Computed values

compound, symmetry, functional, result
Sc2BiSbS4, "C2, No. 5", PET-OMAD-S (machine-learned potential), volume of the unit cell (Z = 2) 373.8 Å³
TiAu4, I4/m, PET-MAD-S 1.6 (machine-learned potential), volume of the unit cell 170.5 Å³; number of formula units Z 2
BaSbSi, "P-6m2, No. 187", vdW-DF3-opt2, volume of the unit cell (3 atoms) 94.48 Å³; volume per atom 31.49 Å³
tetragonal sodium tetrathiophosphate, "P-421c, No. 114", r2SCAN+rVV10, volume of the unit cell (16 atoms) 333.0 Å³; volume per atom 20.81 Å³
Cs2TcBr6, Fm-3m, DFT (PBEsol), volume of the unit cell 1153 Å³; number of formula units Z 4
AgInTe2, Pmn21, r2SCAN+rVV10, volume of the unit cell 269.4 Å³; number of formula units Z 2
CsGa(SeO4)2, "P-3, No. 147", DFT (r2SCAN), volume of the unit cell (Z = 1) 195.6 Å³; volume per atom 16.30 Å³
Ti3Mo5, "P-4m2, No. 115", DFT (PBEsol), volume of the unit cell 122.6 Å³; number of atoms in the cell 8; volume per atom 15.32 Å³
Ga7BSe20, "Cm, No. 8", rev-vdW-DF2, volume of the unit cell 1371 Å³; number of atoms in the cell 56
HfScN2, P4/nmm, PET-MAD-S 1.6 (machine-learned potential), volume of the unit cell (8 atoms) 91.66 Å³
Ga3AsSb2, "I-4m2, No. 119", DFT (r2SCAN), volume of the unit cell (12 atoms) 321.0 Å³
HgCdSeTe, "R3m, No. 160", PBE+D3, volume of the unit cell (hexagonal axes) 307.0 Å³; number of atoms in the cell 12
Sc3In2Al, "P4/mmm, No. 123", PET-MAD-S 1.6 (machine-learned potential), volume of the unit cell (6 atoms) 127.6 Å³; volume per atom 21.27 Å³
MgGaAl14, "Amm2, No. 38", DFT (r2SCAN), volume of the unit cell (32 atoms) 523.5 Å³
Cd3In2Se6, "R3, No. 146", r2SCAN+rVV10, volume of the unit cell (hexagonal axes) 950.4 Å³; number of formula units Z 3; volume per atom 28.80 Å³
AgBiTi2O6, "R3, No. 146", hybrid DFT (HSE06), "volume of the unit cell (hexagonal axes, Z = 3) 358.2 Å³; volume per atom 11.94 Å³"
Ta3Nb3Ru2C4, "P-3m1, No. 164", MACE-MPA-0 (machine-learned potential), volume of the unit cell 158.0 Å³; number of formula units Z 1
La2Te4SO14, P-1, DFT (r2SCAN), volume of the unit cell 659.4 Å³; number of atoms in the cell 42
LuIr3B, "Pm-3m, No. 221", DFT (PBE), volume of the unit cell 73.80 Å³; number of atoms in the cell 5
SnMgO2, "P4/nmm, No. 129", rev-vdW-DF2, volume of the unit cell (Z = 2) 139.3 Å³
CdZnGe2Sb4, "I-4, No. 82", r2SCAN+rVV10, volume of the unit cell 473.0 Å³; number of formula units Z 2; volume per atom 29.56 Å³
Mo4Se3, R-3m, DFT-LDA, volume of the unit cell (hexagonal axes) 349.5 Å³; number of atoms in the cell 21
Pt, Fm-3m, DFT-LDA, volume of the unit cell (4 atoms) 58.88 Å³
ZrRhZn2, "Fm-3m, No. 225", DFT (r2SCAN), volume of the unit cell 245.1 Å³; number of atoms in the cell 16